Q: What does HSE06 + SOC give for the In₀.₁₂₅Al₀.₈₇₅As₀.₃₇₅P₀.₆₂₅–In₀.₀₆₂₅Al₀.₄₃₇₅Ga₀.₅As₀.₅P₀.₅ heterointerface on a (001) GaAs substrate?
A: The conduction band offset E_c(In₀.₀₆₂₅Al₀.₄₃₇₅Ga₀.₅As₀.₅P₀.₅) − E_c(In₀.₁₂₅Al₀.₈₇₅As₀.₃₇₅P₀.₆₂₅) is 0.203 eV, the valence band offset E_v(In₀.₁₂₅Al₀.₈₇₅As₀.₃₇₅P₀.₆₂₅) − E_v(In₀.₀₆₂₅Al₀.₄₃₇₅Ga₀.₅As₀.₅P₀.₅) is -0.274 eV, the calculated E_g(In₀.₁₂₅Al₀.₈₇₅As₀.₃₇₅P₀.₆₂₅) is 1.955 eV and the calculated E_g(In₀.₀₆₂₅Al₀.₄₃₇₅Ga₀.₅As₀.₅P₀.₅) is 1.885 eV.

Task: estimate the HSE06 + SOC result for the Al₀.₈₇₅Ga₀.₁₂₅Sb–In₀.₈₇₅Ga₀.₁₂₅As₀.₈₇₅Sb₀.₁₂₅ heterointerface on a (001) GaSb substrate.
Answer: conduction band offset E_c(In₀.₈₇₅Ga₀.₁₂₅As₀.₈₇₅Sb₀.₁₂₅) − E_c(Al₀.₈₇₅Ga₀.₁₂₅Sb) -1.35 eV, valence band offset E_v(Al₀.₈₇₅Ga₀.₁₂₅Sb) − E_v(In₀.₈₇₅Ga₀.₁₂₅As₀.₈₇₅Sb₀.₁₂₅) 0.0990 eV, calculated E_g(Al₀.₈₇₅Ga₀.₁₂₅Sb) 1.39 eV and calculated E_g(In₀.₈₇₅Ga₀.₁₂₅As₀.₈₇₅Sb₀.₁₂₅) 0.143 eV

Q: What does a dielectric-dependent hybrid + SOC give for the β-AlGaO₃–β-Al₁.₂₅In₀.₂₅Ga₀.₅O₃ heterointerface on a (010) β-Ga₂O₃ substrate?
A: The conduction band offset E_c(β-Al₁.₂₅In₀.₂₅Ga₀.₅O₃) − E_c(β-AlGaO₃) is -0.315 eV, the calculated E_g(β-AlGaO₃) is 6.116 eV and the calculated E_g(β-Al₁.₂₅In₀.₂₅Ga₀.₅O₃) is 5.919 eV.

Q: What does HSE06 + SOC give for the Zn₀.₄₃₇₅Cd₀.₅₆₂₅Se–Cd₀.₃₇₅Mg₀.₆₂₅S₀.₃₁₂₅Se₀.₆₈₇₅ heterointerface on a (001) InP substrate?
A: The conduction band offset E_c(Cd₀.₃₇₅Mg₀.₆₂₅S₀.₃₁₂₅Se₀.₆₈₇₅) − E_c(Zn₀.₄₃₇₅Cd₀.₅₆₂₅Se) is 0.478 eV, the valence band offset E_v(Zn₀.₄₃₇₅Cd₀.₅₆₂₅Se) − E_v(Cd₀.₃₇₅Mg₀.₆₂₅S₀.₃₁₂₅Se₀.₆₈₇₅) is 0.593 eV, the calculated E_g(Zn₀.₄₃₇₅Cd₀.₅₆₂₅Se) is 1.68 eV and the calculated E_g(Cd₀.₃₇₅Mg₀.₆₂₅S₀.₃₁₂₅Se₀.₆₈₇₅) is 2.75 eV.

Task: estimate the a dielectric-dependent hybrid + SOC result for the SrSnO₃–PbSnO₃ heterointerface on a (001) PbSnO₃ substrate (remark: this method failed a lab check: barrier for electrons).
Answer: conduction band offset E_c(PbSnO₃) − E_c(SrSnO₃) 0.0226 eV

Task: estimate the HSE06 + SOC result for In0.625Al0.375As/GaSb on InP0.875Sb0.125(001).
Answer: conduction band offset E_c(GaSb) − E_c(In₀.₆₂₅Al₀.₃₇₅As) 0.541 eV, valence band offset E_v(In₀.₆₂₅Al₀.₃₇₅As) − E_v(GaSb) -0.916 eV, calculated E_g(In₀.₆₂₅Al₀.₃₇₅As) 1.072 eV and calculated E_g(GaSb) 0.698 eV

Task: estimate the HSE06 + SOC result for the Mg₀.₁₂₅Cd₀.₁₂₅Zn₀.₇₅O–Cd₀.₀₆₂₅Zn₀.₉₃₇₅O heterointerface on a (0001) In₀.₁₈₇₅Al₀.₈₁₂₅N substrate.
Answer: conduction band offset E_c(Cd₀.₀₆₂₅Zn₀.₉₃₇₅O) − E_c(Mg₀.₁₂₅Cd₀.₁₂₅Zn₀.₇₅O) 0.002 eV, calculated E_g(Mg₀.₁₂₅Cd₀.₁₂₅Zn₀.₇₅O) 2.380 eV and calculated E_g(Cd₀.₀₆₂₅Zn₀.₉₃₇₅O) 2.266 eV

Q: What does HSE06 + SOC give for the Al₀.₁₈₇₅Ga₀.₈₁₂₅N–Al₀.₀₆₂₅Ga₀.₉₃₇₅N heterointerface on a (10−10) Al₀.₁₈₇₅Ga₀.₈₁₂₅N substrate?
A: The conduction band offset E_c(Al₀.₀₆₂₅Ga₀.₉₃₇₅N) − E_c(Al₀.₁₈₇₅Ga₀.₈₁₂₅N) is -0.128 eV, the calculated E_g(Al₀.₁₈₇₅Ga₀.₈₁₂₅N) is 3.62 eV and the calculated E_g(Al₀.₀₆₂₅Ga₀.₉₃₇₅N) is 3.41 eV.

Q: What does HSE06 + SOC give for In0.375Ga0.625As/In0.4375Al0.5625P on In0.25Ga0.75As(001)?
A: The conduction band offset E_c(In₀.₄₃₇₅Al₀.₅₆₂₅P) − E_c(In₀.₃₇₅Ga₀.₆₂₅As) is 0.463 eV, the valence band offset E_v(In₀.₃₇₅Ga₀.₆₂₅As) − E_v(In₀.₄₃₇₅Al₀.₅₆₂₅P) is 0.741 eV, the calculated E_g(In₀.₃₇₅Ga₀.₆₂₅As) is 0.770 eV and the calculated E_g(In₀.₄₃₇₅Al₀.₅₆₂₅P) is 1.97 eV.

Q: What does a dielectric-dependent hybrid + SOC give for the KTaO₃–KTa₀.₅Sb₀.₅O₃ heterointerface on a (001) GdScO₃ substrate (remark: this method failed a lab check: barrier for electrons)?
A: The conduction band offset E_c(KTa₀.₅Sb₀.₅O₃) − E_c(KTaO₃) is 1.02 eV.

Q: What does a dielectric-dependent hybrid + SOC give for BiAlO3/La0.5Bi0.5AlO3 on LSAT(001) (remark: this method failed a lab check: barrier for electrons)?
A: The conduction band offset E_c(La₀.₅Bi₀.₅AlO₃) − E_c(BiAlO₃) is 1.250 eV.

Task: estimate the a dielectric-dependent hybrid + SOC result for the β-Al₀.₅Ga₁.₅O₃–β-Al₀.₂₅In₀.₂₅Ga₁.₅O₃ heterointerface on a (−201) β-Ga₂O₃ substrate.
Answer: conduction band offset E_c(β-Al₀.₂₅In₀.₂₅Ga₁.₅O₃) − E_c(β-Al₀.₅Ga₁.₅O₃) -0.257 eV, calculated E_g(β-Al₀.₅Ga₁.₅O₃) 5.41 eV and calculated E_g(β-Al₀.₂₅In₀.₂₅Ga₁.₅O₃) 5.05 eV

Q: What does HSE06 + SOC give for the InAs–In₀.₇₅Al₀.₂₅As heterointerface on a (001) In₀.₇₅Al₀.₂₅As substrate?
A: The conduction band offset E_c(In₀.₇₅Al₀.₂₅As) − E_c(InAs) is 0.336 eV, the valence band offset E_v(InAs) − E_v(In₀.₇₅Al₀.₂₅As) is 0.200 eV, the calculated E_g(InAs) is 0.316 eV and the calculated E_g(In₀.₇₅Al₀.₂₅As) is 0.851 eV.